## ScSbO4 [Cmmm]
GGA-PBEsol results
volume of the conventional unit cell (Z = 2): 142.4 Å³

## strontium platinum silicide (SrPt3Si2) [P6/mmm]
revTPSS results
volume of the conventional unit cell: 103.9 Å³
number of formula units Z: 1
volume per atom: 17.32 Å³

## scandium plutonium sulfide (ScPuS3) [Pnma]
r²SCAN results
volume of the conventional unit cell (20 atoms): 439.0 Å³

## CaCu2GeS4 [I-42m]
r²SCAN results
volume of the conventional unit cell (Z = 2): 326.6 Å³
volume per atom: 20.41 Å³

## Pt2ZnGa2 intermetallic [P-3m1]
HSE12s results
volume of the conventional unit cell: 81.22 Å³
number of formula units Z: 1
volume per atom: 16.24 Å³

## La2Ir4GaSi3 [P-4m2]
GGA-PBEsol results
volume of the conventional unit cell (10 atoms): 175.1 Å³
volume per atom: 17.51 Å³

## potassium gallium hydride (K2GaH5) [P4/mmm]
GGA-PBEsol results
volume of the conventional unit cell: 119.1 Å³
number of formula units Z: 1

## ZnGa2O4 spinel
GGA-PBEsol results
volume of the conventional unit cell: 587.4 Å³
number of formula units Z: 8
volume per atom: 10.49 Å³

## yttrium thallium phosphide (Y2TlP3) [P-6m2]
PET-MAD-S 1.6 (machine-learned potential) results
volume of the conventional unit cell: 141.5 Å³
number of formula units Z: 1
volume per atom: 23.58 Å³

## cesium copper protactinium selenide (CsCu2PaSe4) [P2/m]
r²SCAN results
volume of the conventional unit cell (Z = 1): 226.8 Å³
volume per atom: 28.35 Å³

## strontium copper sulfide (SrCu2S2) [I4/mmm]
r2SCAN+rVV10 results
volume of the conventional unit cell: 175.3 Å³
number of formula units Z: 2
volume per atom: 17.53 Å³

## yttrium scandium indium selenide (YSc2In3Se6) [C2/m]
GGA-PBEsol results
volume of the conventional unit cell: 604.7 Å³
number of formula units Z: 2